DFT-HSE06 gives Sr2AuP2 [C2/m, no. 12] a calculated band gap with spin-orbit coupling of 0.12 eV.